{"formula": "SnGe3O8", "sg": "Immm", "xc": "DFT-r2SCAN", "electrons per atom (filled shells, Ge 4p)": 1.0, "band centre from the valence band top (filled shells, Ge 4p) [eV]": -5.06, "electrons per atom (filled shells, O 2p)": 5.0, "band centre from the valence band top (filled shells, O 2p) [eV]": -3.13}
{"formula": "Nb4AuTe8", "sg": "R-3m", "xc": "r2SCAN+rVV10", "electrons per atom (filled shells, Te 5p)": 4.2, "band centre from the Fermi level (filled shells, Te 5p) [eV]": -3.28}
{"formula": "CuTiGe", "sg": "Pnma", "xc": "DFT-r2SCAN", "electrons per atom (filled shells, Ti 3d)": 3.0, "band centre from the Fermi level (filled shells, Ti 3d) [eV]": -1.79, "electrons per atom (filled shells, Cu 3d)": 9.7, "band centre from the Fermi level (filled shells, Cu 3d) [eV]": -3.91, "electrons per atom (filled shells, Ge 4s)": 1.4, "band centre from the Fermi level (filled shells, Ge 4s) [eV]": -9.68}
{"formula": "Pd5Sb2", "sg": "C2/m", "xc": "DFT-r2SCAN", "electrons per atom (filled shells, Pd 4d)": 9.4, "band centre from the Fermi level (filled shells, Pd 4d) [eV]": -3.07, "electrons per atom (filled shells, Sb 5s)": 1.6, "band centre from the Fermi level (filled shells, Sb 5s) [eV]": -10.29, "electrons per atom (filled shells, Sb 5p)": 3.2, "band centre from the Fermi level (filled shells, Sb 5p) [eV]": -4.49}
{"formula": "PdCrZr2", "sg": "P4/mmm", "xc": "DFT-r2SCAN", "electrons per atom (filled shells, Zr 4d)": 3.0, "band centre from the Fermi level (filled shells, Zr 4d) [eV]": -2.19, "electrons per atom (filled shells, Cr 3d)": 5.1, "band centre from the Fermi level (filled shells, Cr 3d) [eV]": -1.89, "electrons per atom (filled shells, Pd 4d)": 9.2, "band centre from the Fermi level (filled shells, Pd 4d) [eV]": -3.84}
{"formula": "CoGaBrCl4", "sg": "P-1", "xc": "r2SCAN+U+rVV10", "electrons per atom (filled shells, Co 3d)": 7.2, "band centre from the valence band top (filled shells, Co 3d) [eV]": -3.45, "electrons per atom (filled shells, Ga 4s)": 0.9, "band centre from the valence band top (filled shells, Ga 4s) [eV]": -8.42, "electrons per atom (filled shells, Ga 4p)": 1.5, "electrons per atom (filled shells, Br 4p)": 5.5}
{"formula": "PdSr4", "sg": "I4/mmm", "xc": "r2SCAN+rVV10", "electrons per atom (filled shells, Pd 4d)": 9.7, "band centre from the Fermi level (filled shells, Pd 4d) [eV]": -2.98}
{"formula": "Al2O3", "sg": "R3m", "xc": "DFT-r2SCAN", "electrons per atom (filled shells, Al 3p)": 0.7, "band centre from the valence band top (filled shells, Al 3p) [eV]": -4.27, "electrons per atom (filled shells, O 2p)": 5.2, "band centre from the valence band top (filled shells, O 2p) [eV]": -3.21}
{"formula": "Co3Ho2Ge5", "sg": "C2/c", "xc": "DFT-r2SCAN", "electrons per atom (filled shells, Ho 5d)": 2.3, "band centre from the Fermi level (filled shells, Ho 5d) [eV]": -3.21, "electrons per atom (filled shells, Co 3d)": 8.0, "band centre from the Fermi level (filled shells, Co 3d) [eV]": -1.90, "electrons per atom (filled shells, Ge 4s)": 1.4, "band centre from the Fermi level (filled shells, Ge 4s) [eV]": -9.20}
{"formula": "Ba2InRuO6", "sg": "Fm-3m", "xc": "DFT-r2SCAN", "electrons per atom (filled shells, Ba 5p)": 5.9, "band centre from the valence band top (filled shells, Ba 5p) [eV]": -11.01, "electrons per atom (filled shells, In 5s)": 0.5, "band centre from the valence band top (filled shells, In 5s) [eV]": -6.44, "electrons per atom (filled shells, In 5p)": 0.7, "band centre from the valence band top (filled shells, In 5p) [eV]": -4.41}
{"formula": "As2O2Cl6", "sg": "P21/c", "xc": "r2SCAN+rVV10", "electrons per atom (filled shells, As 4s)": 1.0, "band centre from the valence band top (filled shells, As 4s) [eV]": -11.01, "electrons per atom (filled shells, As 4p)": 1.4, "band centre from the valence band top (filled shells, As 4p) [eV]": -4.65, "electrons per atom (filled shells, O 2p)": 4.8, "band centre from the valence band top (filled shells, O 2p) [eV]": -2.54}
{"formula": "IrRh5", "sg": "Amm2", "xc": "DFT-r2SCAN", "electrons per atom (filled shells, Rh 4d)": 8.1, "band centre from the Fermi level (filled shells, Rh 4d) [eV]": -3.28, "electrons per atom (filled shells, Ir 5d)": 7.8, "band centre from the Fermi level (filled shells, Ir 5d) [eV]": -3.87}
{"formula": "rhombohedral Ga3Pu", "xc": "DFT-r2SCAN", "electrons per atom (filled shells, Ga 4p)": 1.8, "band centre from the Fermi level (filled shells, Ga 4p) [eV]": -2.94}
{"formula": "PbP7", "sg": "P21/c", "xc": "DFT-r2SCAN", "electrons per atom (filled shells, Pb 6s)": 1.9, "band centre from the valence band top (filled shells, Pb 6s) [eV]": -7.73, "electrons per atom (filled shells, Pb 6p)": 1.8, "band centre from the valence band top (filled shells, Pb 6p) [eV]": -3.14, "electrons per atom (filled shells, P 3p)": 3.3, "band centre from the valence band top (filled shells, P 3p) [eV]": -4.24}
{"formula": "LaPd2SnBi", "sg": "P4/nmm", "xc": "DFT-r2SCAN", "electrons per atom (filled shells, La 5d)": 2.1, "band centre from the Fermi level (filled shells, La 5d) [eV]": -2.17, "electrons per atom (filled shells, La 4f)": 0.2, "band centre from the Fermi level (filled shells, La 4f) [eV]": -1.57, "electrons per atom (filled shells, Pd 4d)": 9.3, "band centre from the Fermi level (filled shells, Pd 4d) [eV]": -3.33}
{"formula": "C15H15BrO3", "sg": "P21", "xc": "r2SCAN+rVV10", "electrons per atom (filled shells, Br 4p)": 5.0, "band centre from the valence band top (filled shells, Br 4p) [eV]": -3.03}
{"formula": "ZnCr2P2O8", "sg": "C2/c", "xc": "r2SCAN+U", "electrons per atom (filled shells, O 2p)": 5.1, "band centre from the valence band top (filled shells, O 2p) [eV]": -5.64}
{"formula": "WMo2Te4S2", "sg": "P3m1", "xc": "r2SCAN+rVV10", "electrons per atom (filled shells, W 5d)": 4.8, "band centre from the Fermi level (filled shells, W 5d) [eV]": -4.03, "electrons per atom (filled shells, Mo 4d)": 5.5, "band centre from the Fermi level (filled shells, Mo 4d) [eV]": -2.30, "electrons per atom (filled shells, Te 5s)": 1.8, "band centre from the Fermi level (filled shells, Te 5s) [eV]": -11.33}
{"formula": "RbTlHfSe3", "sg": "P21/m", "xc": "r2SCAN+rVV10", "electrons per atom (filled shells, Rb 4p)": 6.0, "band centre from the valence band top (filled shells, Rb 4p) [eV]": -11.32, "electrons per atom (filled shells, Tl 6s)": 1.8, "band centre from the valence band top (filled shells, Tl 6s) [eV]": -4.49, "electrons per atom (filled shells, Tl 6p)": 1.1, "electrons per atom (filled shells, Hf 5d)": 2.6}
{"formula": "InSbO4", "sg": "P21/c", "xc": "DFT-r2SCAN", "electrons per atom (filled shells, In 5s)": 0.5, "band centre from the valence band top (filled shells, In 5s) [eV]": -4.73, "electrons per atom (filled shells, In 5p)": 0.7, "band centre from the valence band top (filled shells, In 5p) [eV]": -2.95, "electrons per atom (filled shells, Sb 5s)": 0.7, "band centre from the valence band top (filled shells, Sb 5s) [eV]": -7.93}
{"formula": "ScHf3Ni12", "sg": "P4/mmm", "xc": "DFT-r2SCAN", "electrons per atom (filled shells, Sc 3d)": 2.1, "band centre from the Fermi level (filled shells, Sc 3d) [eV]": -2.46, "electrons per atom (filled shells, Hf 5d)": 3.3, "band centre from the Fermi level (filled shells, Hf 5d) [eV]": -3.20, "electrons per atom (filled shells, Ni 3d)": 8.9, "band centre from the Fermi level (filled shells, Ni 3d) [eV]": -1.91}
{"formula": "MoTi2Ge", "sg": "P4/mmm", "xc": "DFT-r2SCAN", "electrons per atom (filled shells, Ge 4p)": 3.1, "band centre from the Fermi level (filled shells, Ge 4p) [eV]": -3.43}
{"formula": "Cr11NiS16", "sg": "C2/m", "xc": "DFT-r2SCAN", "electrons per atom (filled shells, Ni 3d)": 8.5, "band centre from the Fermi level (filled shells, Ni 3d) [eV]": -3.00, "electrons per atom (filled shells, Cr 3d)": 4.8, "band centre from the Fermi level (filled shells, Cr 3d) [eV]": -3.04, "electrons per atom (filled shells, S 3p)": 4.7, "band centre from the Fermi level (filled shells, S 3p) [eV]": -4.30}
{"formula": "C10H12CoN2O8S2", "sg": "C2/c", "xc": "r2SCAN+rVV10", "electrons per atom (filled shells, C 2p)": 2.6, "band centre from the valence band top (filled shells, C 2p) [eV]": -5.51, "electrons per atom (filled shells, O 2p)": 4.9, "band centre from the valence band top (filled shells, O 2p) [eV]": -4.81, "electrons per atom (filled shells, S 3p)": 1.3, "band centre from the valence band top (filled shells, S 3p) [eV]": -7.76}
{"formula": "Zn5Pd2Ni", "sg": "I4/mmm", "xc": "DFT-r2SCAN", "electrons per atom (filled shells, Ni 3d)": 9.1, "band centre from the Fermi level (filled shells, Ni 3d) [eV]": -1.64, "electrons per atom (filled shells, Pd 4d)": 9.6, "band centre from the Fermi level (filled shells, Pd 4d) [eV]": -3.36, "electrons per atom (filled shells, Zn 3d)": 10, "band centre from the Fermi level (filled shells, Zn 3d) [eV]": -7.67}
{"formula": "TlMoO6P", "sg": "Fddd", "xc": "DFT-r2SCAN", "electrons per atom (filled shells, P 3p)": 1.0, "band centre from the valence band top (filled shells, P 3p) [eV]": -5.20, "electrons per atom (filled shells, O 2p)": 4.8, "band centre from the valence band top (filled shells, O 2p) [eV]": -2.68}
{"formula": "AlZn2Pt2PdHf3", "sg": "Amm2", "xc": "DFT-r2SCAN", "electrons per atom (filled shells, Hf 5d)": 3.1, "band centre from the Fermi level (filled shells, Hf 5d) [eV]": -2.80, "electrons per atom (filled shells, Pd 4d)": 9.3, "band centre from the Fermi level (filled shells, Pd 4d) [eV]": -3.85, "electrons per atom (filled shells, Pt 5d)": 8.9, "band centre from the Fermi level (filled shells, Pt 5d) [eV]": -4.33}
{"formula": "BeZnTe2", "sg": "Pna21", "xc": "r2SCAN+rVV10", "electrons per atom (filled shells, Zn 3d)": 10, "band centre from the valence band top (filled shells, Zn 3d) [eV]": -7.00, "electrons per atom (filled shells, Te 5s)": 1.6, "band centre from the valence band top (filled shells, Te 5s) [eV]": -11.30, "electrons per atom (filled shells, Te 5p)": 4.6, "band centre from the valence band top (filled shells, Te 5p) [eV]": -2.70}
{"formula": "AlSc2Ge2", "sg": "P4/mbm", "xc": "DFT-r2SCAN", "electrons per atom (filled shells, Ge 4p)": 3.1, "band centre from the Fermi level (filled shells, Ge 4p) [eV]": -3.74}
{"formula": "Fe2BiSi2O9", "sg": "P1", "xc": "r2SCAN+U+rVV10", "electrons per atom (filled shells, Bi 6s)": 1.7, "band centre from the valence band top (filled shells, Bi 6s) [eV]": -8.20, "electrons per atom (filled shells, Bi 6p)": 1.3, "band centre from the valence band top (filled shells, Bi 6p) [eV]": -3.36, "electrons per atom (filled shells, Fe 3d)": 5.6, "band centre from the valence band top (filled shells, Fe 3d) [eV]": -5.55}
{"formula": "WBa3O5I2", "sg": "Cmcm", "xc": "DFT-r2SCAN", "electrons per atom (filled shells, I 5p)": 5.7, "band centre from the valence band top (filled shells, I 5p) [eV]": -0.98}
{"formula": "ZrMnO3", "sg": "R-3", "xc": "r2SCAN+U", "electrons per atom (filled shells, Mn 3d)": 5.2, "band centre from the valence band top (filled shells, Mn 3d) [eV]": -2.20, "electrons per atom (filled shells, Zr 4d)": 1.8, "band centre from the valence band top (filled shells, Zr 4d) [eV]": -4.04, "electrons per atom (filled shells, O 2p)": 5.0, "band centre from the valence band top (filled shells, O 2p) [eV]": -3.20}